compound & space group & functional & remark & result \\
\hline
rock-salt AgBr & Fm-3m & optB86b-vdW & - & conventional cell volume 190.2 Å³; number of atoms in the cell 8 \\
rhombohedral GaIn$_4$P$_3$Sb$_2$ & R3m & DFT (PBEsol) & - & cell volume (hexagonal axes) 835.3 Å³; number of atoms in the cell 30; volume per atom 27.84 Å³ \\
tetragonal CoGa$_8$Lu$_2$ & P4/mmm & r2SCAN meta-GGA & - & cell volume V (Z = 1) 186.5 Å³ \\
rhombohedral CdCl$_6$GeK$_2$ & R3 & PET-OMat-S (machine-learned potential) & - & unit cell volume (hexagonal axes, 30 atoms) 857.0 Å³; volume per atom 28.57 Å³ \\
WN & Pnma & DFT-LDA & - & unit cell volume 77.76 Å³; number of atoms in the cell 8 \\
alpha-molybdenum trioxide & - & r2SCAN+rVV10 & - & unit-cell volume (Z = 4) 196.9 Å³ \\
rhombohedral Fe$_3$Li$_3$O$_8$Pt & R-3m & r2SCAN meta-GGA & not the ground state & conventional cell volume (hexagonal axes, 45 atoms) 445.6 Å³ \\
monoclinic NbO$_4$Tl & C2/c & r2SCAN meta-GGA & - & cell volume V (24 atoms) 306.7 Å³ \\
tetragonal BaClF & P4/nmm & HSE06 hybrid DFT & - & cell volume V (Z = 2) 141.5 Å³ \\
hexagonal AlAuHf & P-6m2 & DFT (PBEsol) & - & conventional cell volume 53.11 Å³; number of formula units Z 1; volume per atom 17.70 Å³ \\
monoclinic AlIn$_5$N$_6$ & Pm & HSE06 hybrid DFT & - & cell volume (Z = 1) 174.7 Å³ \\
trigonal HgO$_2$Zn & P3m1 & SevenNet-l3i5 (machine-learned potential) & - & unit-cell volume 60.83 Å³; number of atoms in the cell 4 \\